| compound | space group | case | method | (+/0) CTL above the VBM [eV] | donor ionization energy (+/0) [eV] |
|---|---|---|---|---|---|
| CuTiPSe₅ | No. 2 | bromine replacing selenium (BrSe), site 2i at 0.06 0.23 0.53 | hybrid DFT (HSE06) | 0.15 | 0.78 |